First-principles data

Formula & Symmetry & Case & Theory & Remark & Result & lab value \\
\hline
F-43m YNiBi(100)/Fm-3m MgO(100) junction & - & - & r2SCAN+rVV10 & - & work of separation 0.846 J/m²; shortest distance across 1.95 Å; interface dipole 1.30 eV & - \\
ThPtGa & P-62m & - & PBEsol+SOC & - & plasma energy (a) 2.3 eV; plasma energy (c) 3.3 eV & - \\
Ba1 Pb5 S6 & C2/m & - & r2SCAN+rVV10 & - & vibrational free energy (50 K) 20 meV/atom; vibrational free energy (100 K) 12 meV/atom; vibrational free energy (200 K) -18 meV/atom; vibrational free energy (298 K) -59 meV/atom; vibrational free energy (600 K) -229 meV/atom; vibrational free energy (1000 K) -515 meV/atom & - \\
Al2 Cr3 V1 & P4mm & - & DFT-r2SCAN & - & mean spins with what they induce (V) 1.6 μB & - \\
In1 Pt2 Sr2 & C2/c & (11-1)-oriented surface, In termination above Sr & DFT-r2SCAN & - & outer atoms move out from slab middle (In) -0.10 Å & - \\
As1 La1 Pt1 & I41md & - & MACE-MPA-0 (machine-learned potential) & - & elastic constant C44 18.40 GPa; Poisson's ratio (Hill average) 0.370; longitudinal speed of sound in a polycrystal 3.696 km/s; transverse speed of sound in a polycrystal 1.677 km/s; elastic Debye temperature 197.6 K & - \\
F-43m GaAs(110)/P42/mnm RuIn3(101) heterojunction & - & - & r2SCAN+rVV10 with HSE06 band edges & - & valence offset (film less substrate) -0.233 eV; conduction offset (film less substrate) 0.513 eV & - \\
Hf2S3Se & Pm & -2.25% biaxial strain in the (100) plane & rVV10 & - & calculated band gap 0.50 eV & - \\
La4 Mn5 O22 Si4 & C2/m & - & r2SCAN+U & has imaginary modes & most imaginary phonon frequency -46 cm-1; highest phonon frequency 1127 cm-1; highest longitudinal phonon frequency at gamma 1127 cm-1 & - \\
Ag2 K2 S4 Si1 & Fddd & - & DFT-r2SCAN & - & field gradient Vzz (K) -1.75 ×10²¹ V/m²; field gradient's asymmetry (K) 0.72; quadrupole coupling size (K) 2.56 MHz; highest NQR line (K) 1.38 MHz; field gradient Vzz (Ag) -20.5 ×10²¹ V/m²; field gradient's asymmetry (Ag) 0.34 & - \\
Hf1 N4 Zr4 & I4/m & Hf and Zr on each other's sites, charge: 0 & DFT-r2SCAN & - & energy to exchange two nearby atoms -0.05 eV & - \\
Ag1 Fe2 Sc6 & Immm & - & DFT-r2SCAN & - & volume 20.4 Å³ per atom & - \\
Cl6 Cs2 Ga1 V1 & Fm-3m & - & r2SCAN+U+rVV10 & - & calculated least direct gap 1.18 eV & - \\
Pm-3n Nb3Ge(111)/Fm-3m Rh(111) junction & - & - & r2SCAN+rVV10 & - & work of separation 4.68 J/m²; shortest distance across 2.47 Å; contact potential -1.56 eV & - \\
Al1 Na3 Sc2 Se6 & C2/m & - & DFT-HSE06 & - & calculated least direct gap 2.68 eV; calculated band gap with spin-orbit coupling 2.00 eV; calculated least direct gap with spin-orbit coupling 2.53 eV & - \\
TaMo2Se6 & C2/m & - & r2SCAN+rVV10 & - & calculated band gap with spin-orbit coupling 0.00 eV & - \\
Bi2 O5 S1 & P1 & electrons & r2SCAN+SOC & - & Seebeck coefficient at 900 K (doping 1e+18 per cm³) -643 μV/K; Seebeck coefficient at 900 K (doping 1e+19 per cm³) -445 μV/K; Seebeck coefficient at 900 K (doping 1e+20 per cm³) -256 μV/K; Seebeck coefficient at 900 K (doping 1e+21 per cm³) -108 μV/K & - \\
AlAs0.25P0.4375Sb0.3125/Ge heterostructure (substrate: Ge(110)) & - & - & HSE06+SOC & - & hole barrier from the first layer into the second -0.779 eV; calculated first layer's gap 1.331 eV; calculated second layer's gap 0.716 eV & - \\
4H-SiC & P63mc & C vacancy, site 2a at 0 0 0.19 & r2SCAN with HSE06 band edges & - & unpaired electrons (charge +2) 0.00; unpaired electrons (charge +1) 1; unpaired electrons (charge 0) 0.00; unpaired electrons (charge -1) 1; unpaired electrons (charge -2) 0.00 & - \\
X2-scandium oxyorthosilicate & C2/c & electrons & HSE06+SOC & - & Seebeck coefficient at 300 K (doping 1e+18 per cm³) -681 μV/K; Seebeck coefficient at 300 K (doping 1e+19 per cm³) -482 μV/K; Seebeck coefficient at 300 K (doping 1e+20 per cm³) -284 μV/K; Seebeck coefficient at 300 K (doping 1e+21 per cm³) -90 μV/K & - \\
Mg5 Pd1 Zn4 & P4/mmm & - & DFT-r2SCAN & - & mean Bader charge (Mg) 1.55 e; mean Bader charge (Pd) -1.87 e; mean Bader charge (Zn) -1.47 e & - \\
La(111)/Ta-terminated TaN(10−11) (tungsten carbide type) & - & - & r2SCAN+rVV10 & this method failed its lab check & work of separation 2.91 J/m²; work of adhesion (at most twice the metal's surface energy) 1.70 J/m²; contact angle 0 degrees & - \\
Cl2 Cu2 O1 & Fddd & - & r2SCAN+U & - & energy above hull 0.0 meV/atom; density 4.03 g/cm³ & density 4080 kg/m³, or 4.08 g/cm³ \\
Ba2WO3F4 & Cc & Pm on Ba's site, site 4a at 0 0.12 0 & r2SCAN with HSE06 band edges & further charges may be stable; 4f levels left out & transition level above valence band (+1/0) 4.27 eV; transition level below conduction band (+1/0) 1.03 eV & - \\